| Crystal | Space group | Method | Result |
|---|---|---|---|
| NiFeO(PO₄) | No. 62 | r2SCAN+U+rVV10 | unit cell volume (Z = 4) 343.0 Å³ |
| FeCo | No. 227 | r2SCAN | unit cell volume (16 atoms) 181.6 Å³ |
| Nb₂GaC MAX phase | No. 194 | OFR2 | unit cell volume (Z = 2) 114.1 Å³ |
| PtAu | No. 221 | optB88-vdW | unit cell volume (Z = 1) 33.78 Å³ |
| Na₅WO₆ | No. 12 | r2SCAN | unit cell volume 291.1 Å³; number of atoms in the cell 24 |
| NiO | No. 166 | PBEsol | unit cell volume (hexagonal axes, Z = 3) 52.46 Å³ |
| MgCdTe2 | R3m | MACE-MPA-0 (machine-learned potential) | unit cell volume (hexagonal axes) 427.9 Å³; number of atoms in the cell 12 |
| ScPb₂ | No. 11 | optPBE-vdW | unit cell volume 161.6 Å³; number of atoms in the cell 6 |
| AcS | P-6m2 | r2SCAN+rVV10 | unit cell volume (Z = 1) 58.44 Å³ |
| YInGaAlSb₄ | No. 6 | r2SCAN | unit cell volume (Z = 1) 269.8 Å³ |
| GaAlP₂ | No. 115 | LDA | unit cell volume 79.66 Å³; number of formula units Z 1; volume per atom 19.92 Å³ |
| Al₃B₂ | No. 166 | r2SCAN | unit cell volume (hexagonal axes) 176.5 Å³; number of atoms in the cell 15 |
| Sc₂PbS | No. 194 | rev-vdW-DF2 | unit cell volume (Z = 2) 168.3 Å³ |
| Ni₈Cu | No. 71 | r2SCAN | unit cell volume 190.8 Å³; number of formula units Z 2 |
| Cs₄BeAs₂ | No. 166 | PBEsol | unit cell volume (hexagonal axes, 21 atoms) 868.8 Å³ |
| smithsonite (ZnCO3) | R-3c | vdW-DF-cx+U | unit cell volume (hexagonal axes) 263.7 Å³; number of formula units Z 6; volume per atom 8.791 Å³ |
| K₂SeO₃ | No. 164 | PBEsol | unit cell volume (Z = 2) 228.6 Å³; volume per atom 19.05 Å³ |
| BaBe₄As₃ | No. 123 | PBEsol | unit cell volume (8 atoms) 134.2 Å³; volume per atom 16.78 Å³ |
| Li₂H₆SeSO₁₀ | No. 1 | MACE-MPA-0 (machine-learned potential) | unit cell volume 216.7 Å³; number of formula units Z 1 |
| Ca4CuB3N6 | Im-3m | r2SCAN+rVV10 | unit cell volume (28 atoms) 357.0 Å³; volume per atom 12.75 Å³ |
| Pd5SnSe2 | I4/mmm | r2SCAN+rVV10 | unit cell volume 288.0 Å³; number of atoms in the cell 16 |
| HfO2 | P42/nmc | HSE06 | unit cell volume 66.32 Å³; number of atoms in the cell 6 |
| Ga₃Cu₃SeS₅ | No. 157 | PET-OMat-S (machine-learned potential) | unit cell volume 215.7 Å³; number of atoms in the cell 12 |
| Nd₃Cu₄Ge₄ | No. 71 | r2SCAN | unit cell volume (22 atoms) 412.7 Å³ |